Computed values

SrRhGeSi<sub>2</sub> (I4mm), Cu<sub>Si</sub> center, 1 out of 10 / r²SCAN+SOC / near-Fermi-level density of states (DOS, window half-width ≈ 0.4 eV): 0.385 states/eV per atom
WFe2B4 (Immm) / r2SCAN / unscreened Drude plasma energy: 3.66 eV / percentage of solar radiation absorbed by an opaque slab: 44 % / visible light transmission (VLT) through a 10 nm film: 20 % / average interband ε₂ between 800 and 2500 nm: 36